First-principles data

With PBEsol, we obtain for Si: silicon with 1 O and 1 H added, and 1 Si removed, in charge state −1, structure 29355b an E − E_start of -1.88 eV.